DFT results

Q: What does PET-OMat-S (machine-learned potential) give for ScBi2BO6 (R3)?
A: The unit-cell volume (hexagonal axes, Z = 3) is 433.2 Å³.